Ca2AuZn (P21/m) by r2SCAN → elastic stiffness constant C11 64.9 GPa, elastic stiffness constant C12 36.3 GPa, elastic stiffness constant C13 30.4 GPa, elastic stiffness constant C22 70.3 GPa, elastic stiffness constant C23 36.0 GPa, elastic stiffness constant C33 53.7 GPa